r2SCAN meta-GGA predicts that triclinic Cd6Ti6O17(TeO3) (space group P1) has a total spin moment of 0.00 μB/formula unit.

r²SCAN+rVV10 gives KInGeTe4 (space group I-4) a net magnetic moment of 0.00 μB per formula unit.

r2SCAN meta-GGA predicts that tetragonal cerium yttrium hydride Ce2YH6 (space group I4/mmm) (remark: the magnetic order is undecided) has a net magnetic moment of 0.00 μB/formula unit.

DFT (PBE) predicts that A15 Nb3Au has a net moment of 0.00 μB per formula unit.